DFT results

We ran DFT (r2SCAN) on Mg<sub>2</sub>GaPN<sub>4</sub>(010) (Pmn2<sub>1</sub>) (outermost layer 2 Mg, subsurface 2 N) and found that its energy of filled surface states above the top of the valence band is 0.20 eV, its unoccupied surface-state position below the conduction band edge is 0.60 eV and its direction-averaged surface stress (tensile positive) is 0.0 N/m.

When holes in CaHfS3 (Pnma) is calculated with r²SCAN + spin-orbit coupling, the peak thermoelectric power factor per relaxation time at 300 K is 8.1 ×10¹⁰ W/(m K² s), the peak thermoelectric power factor per relaxation time at 600 K is 21 ×10¹⁰ W/(m K² s) and the peak thermoelectric power factor per relaxation time at 900 K is 34 ×10¹⁰ W/(m K² s).

When Sc<sub>2</sub>ZnS (Cmcm) is calculated with DFT (r2SCAN), the bulk modulus is 92 GPa.

We ran hybrid DFT (HSE06) on a complex of Si on the Al site and Zr on the Al site in wurtzite aluminium nitride (P6<sub>3</sub>mc) (remark: the host may rearrange around Si_Al–Zr_Al(-1); the host may rearrange around Si_Al–Zr_Al(-2)) and found that its (2-/-) thermodynamic transition level above the valence band edge is 5.34 eV and its (2-/-) thermodynamic transition level below the conduction band edge is 0.26 eV.

We ran DFT (r2SCAN) on Ti<sub>6</sub>C<sub>5</sub> (C2/m) and found that its average volume per atom is 11.0 Å³ per atom.

When electrons in Y2Be2GeO7 (P-421m) is calculated with HSE06 + spin-orbit coupling, the Seebeck coefficient α for a doping density of 1e+18/cm³ at 300 K is -407 uV/K, the Seebeck coefficient α for a doping density of 1e+19/cm³ at 300 K is -216 uV/K and the Seebeck coefficient α for a doping density of 1e+20/cm³ at 300 K is -71 uV/K.

We ran DFT (r2SCAN) on Ti3Au5 (P4/mmm) (+1.5% shear strain between [001] and [100]) and found that its density of states within about 0.2 eV of the Fermi energy is 0.595 states/eV per atom, its spin polarization near the Fermi level is 24.29 %, its maximum local spin moment is 0.727 μ_B, its strain-induced change in total energy is 0.829 meV atom⁻¹ and its shear component of the stress tensor is 1.048 GPa.

When Cs<sub>2</sub>Hg<sub>2</sub>Te<sub>2</sub>S (C2/m) is calculated with r²SCAN+rVV10, the hole effective mass along [010] is 0.28 m0, the hole eff. mass (10° from ab-plane normal) is 2.0 m0 and the m<sub>h</sub> at 10° to [100] is 2.5 m0.

We ran r²SCAN+U on Pb<sub>2</sub>MnPuO<sub>6</sub> (C2/m) and found that its average Bader volume of Pb is 20.7 Å3, its average Bader volume of Mn is 8.3 Å3, its average Bader volume of Pu is 15.1 Å3 and its average Bader volume of O is 13.0 Å3.

When CeHg2Co3F12 (C2/m) is calculated with r²SCAN+U, the magnetic polarization J is 0.10 T.

We ran hybrid DFT (HSE06) on a complex of Al on the Hf site and Ti on the Hf site in baddeleyite-type hafnium dioxide and found that its E<sub>b</sub> (energy released on pairing) for E<sub>F</sub> = E<sub>v</sub> + E<sub>g</sub>/2 is 0.13 eV, its E<sub>b</sub> (energy released on pairing) for n-type limit, E<sub>F</sub> = E<sub>c</sub> is -0.20 eV and its E<sub>b</sub> (energy released on pairing) for neutral defects is 0.16 eV.

We ran r²SCAN with HSE06 band edges on a S substitutional in diamond-cubic germanium (remark: further charges may be stable) and found that its E<sub>ZPL</sub> (hole capture, initial charge 0) is 0.43 eV, its lattice relaxation energy for hole capture by the 0 charge state is 0.12 eV, its mean phonon energy ħω for hole capture at q = 0 is 23 meV, its lower limit on the Huang–Rhys factor for hole capture by a center of charge 0 is 5.1, its classical nonradiative hole-trapping barrier (defect charge 0 before capture) is 0.21 eV and its emission peak energy for radiative hole capture in charge state 0 is 0.31 eV.

We ran HSE06+D3(BJ) on HfSn<sub>2</sub>S<sub>6</sub> (P-31m) (cell parameters taken from HfTi<sub>2</sub>S<sub>6</sub>) and found that its theoretical lowest direct band-gap energy E<sub>dir</sub> is 1.962 eV.

When K<sub>6</sub>S<sub>2</sub>Se (I4/mmm) is calculated with DFT-PBEsol, the lowest zone-centre optic mode frequency (negative when imaginary) is 56.09 1/cm, the orientationally averaged electronic relative permittivity ε<sub>r</sub>,∞ is 3.233, the average lattice thermal conductivity at 300 K is 2.174 W/(m·K), the phonon thermal conductivity κ<sub>ph</sub> in the plane normal to c at 300 K is 2.420 W/(m·K), the lattice thermal conductivity parallel to c (300 K) is 1.683 W/(m·K) and the direction-averaged lattice contribution to the thermal conductivity at 300 K with every element isotopically pure is 2.186 W/(m·K).

We ran DFT (r2SCAN) on La<sub>4</sub>Mg<sub>3</sub>Sn (R-3m) and found that its volume-specific absorption cross-section σ<sub>abs</sub>/V of a small sphere in H₂O (400–700 nm) is 17 μm²/μm³ and its volume-specific absorption cross-section σ<sub>abs</sub>/V of a small sphere in H₂O (700–1350 nm) is 4.8 μm²/μm³.

We ran r²SCAN+rVV10 on LaSbAs<sub>2</sub> (Cm) and found that its magnitude of C<sub>Q</sub>(Sb) is 263 MHz and its maximum antimony nuclear quadrupole resonance (NQR) frequency is 75.6 MHz.

We ran DFT-PBEsol on ZrTl<sub>6</sub> (Fm-3m) (cell parameters taken from ZrIn<sub>6</sub>) (remark: doubtful) and found that its density of states within about 0.2 eV of the Fermi energy is 0.438 states/eV per atom.

We ran DFT (r2SCAN) on Rb3VO(CO3)(O2)2 (Cm) and found that its bulk modulus is 29 GPa.

We ran r²SCAN+U on Ba2CaCuMo2F14 (C2/c) and found that its formation energy is -3.32 eV/atom.

We ran MACE-MPA-0 (machine-learned potential) on Mg<sub>4</sub>PdZn<sub>2</sub> (R-3m) and found that its elastic modulus C<sub>44</sub> is 25.40 GPa, its ν<sub>H</sub> is 0.275, its longitudinal acoustic velocity (polycrystalline average) is 4.497 km s⁻¹, its polycrystalline shear wave velocity is 2.506 km s⁻¹ and its elastic-constant Debye temperature T<sub>D</sub> is 312.3 K.

We ran DFT (r2SCAN) on NaLi<sub>3</sub>U<sub>2</sub>Se<sub>6</sub> (C2/m) and found that its absolute local spin moment on U including SOC is 1.82 μ_B and its net spin magnetisation including spin-orbit coupling is 3.76 μB per formula unit.

When LiCeBrCl<sub>4</sub> (C2/m) is calculated with r²SCAN+rVV10, the energy above hull (E<sub>hull</sub>) is 92 meV atom⁻¹, the cohesive energy (E<sub>coh</sub>) is 3.91 eV/atom and the density ρ is 3.28 g/cm^3.

We ran r²SCAN with HSE06 band edges on Sc on the Sb site in double perovskite Sr<sub>2</sub>ScSbO<sub>6</sub> (P2<sub>1</sub>/c) (remark: further charges may be stable) and found that its (2-/-) thermodynamic transition level above the valence band edge is 1.26 eV and its (2-/-) thermodynamic transition level below the conduction band edge is 4.45 eV.

When YCo2Zn3 (Imma) is calculated with DFT (r2SCAN), the magnetization M is 0.41 μ_B/atom.

When Hf<sub>2</sub>RhAu<sub>3</sub> (P4mm) is calculated with rMS-RPBEl, the density of states within about 0.4 eV of the Fermi energy is 0.416 states/eV per atom.

We ran r²SCAN with HSE06 band edges on Sc<sub>3</sub>Si<sub>5</sub>/Si(001), with segregated W (remark: this method failed its lab check) and found that its electron injection barrier is 0.03 eV and its hole injection barrier is 1.09 eV.

When BaSrAgGe<sub>3</sub> (Fmmm) is calculated with DFT (r2SCAN) (remark: metallic, and in good metals electrons carry most of the heat), the K/G is 1.45, the longitudinal sound velocity is 4.19 km s⁻¹, the transverse sound velocity is 2.51 km s⁻¹, the mean sound velocity v<sub>m</sub> is 2.78 km s⁻¹, the Debye characteristic temperature is 276 K and the κ<sub>min</sub> is 0.57 W/(m·K).

When CaZrRh<sub>2</sub> (P4/mmm) is calculated with DFT (r2SCAN), the N(E<sub>F</sub>) is 0.38 per eV per atom.

When SrFe<sub>2</sub>(P<sub>2</sub>O<sub>7</sub>)<sub>2</sub>(001) (P-1) (outermost layer half a layer of SrFe, subsurface O, from the bulk band edges) is calculated with hybrid DFT (HSE06), the CBM depth below vacuum is 3.37 eV.

We ran DFT (r2SCAN) on Sc<sub>4</sub>RuInGa<sub>2</sub> (R-3m) and found that its Sc 3d PDOS at E<sub>F</sub> (states/eV/Sc atom) is 0.42, its Ru 4d PDOS at E<sub>F</sub> (states/eV/Ru atom) is 0.61, its In 5s PDOS at E<sub>F</sub> (states/eV/In atom) is 0.018, its In 5p PDOS at E<sub>F</sub> (states/eV/In atom) is 0.26, its Ga 4s PDOS at E<sub>F</sub> (states/eV/Ga atom) is 0.064 and its Ga 4p PDOS at E<sub>F</sub> (states/eV/Ga atom) is 0.13.

When WO3 (P63cm) is calculated with r²SCAN + spin-orbit coupling, the VB spin splitting is 0.00 meV, the conduction-electron spin splitting is 210 meV and the k-linear conduction-band spin-splitting coefficient is 0.88 eV Å.

We ran DFT (r2SCAN) on Mg<sub>2</sub>Rh<sub>5</sub>GeP<sub>2</sub> (P4/mbm) and found that its Im ε<sub>inter</sub> at ħω = 3 eV is 13 and its Im ε<sub>inter</sub> at ħω = 5 eV is 8.8.